| Crystal | Space group | Method | Result |
|---|---|---|---|
| Sc2Ga4O9 | C2/m | r2SCAN | cell volume 681.0 Å³; number of formula units Z 4 |
| tantalum digermanide (TaGe2) | Pnma | HSE12 | unit cell volume 200.0 Å³; number of formula units Z 4 |
| Ni2AuCu3 | P4/mmm | optPBE-vdW | unit-cell volume (6 atoms) 76.58 Å³ |
| dilithium cyanamide (Li2CN2) | R-3m | MACE-MPA-0 (machine-learned potential) | unit cell volume (hexagonal axes, 15 atoms) 167.4 Å³; volume per atom 11.16 Å³ |
| C2Si | P3m1 | PBE | volume of the conventional unit cell 54.20 Å³; number of atoms in the cell 6; volume per atom 9.034 Å³ |
| NbPtSe2Te2 | P-3m1 | r²SCAN+rVV10 | volume of the conventional unit cell (6 atoms) 146.3 Å³ |
| TlKS | Pnma | PBEsol | cell volume 348.6 Å³; number of formula units Z 4; volume per atom 29.05 Å³ |
| Rb2Hg2TeSe | C2/m | PBEsol | volume of the conventional unit cell 1003 Å³; number of atoms in the cell 24 |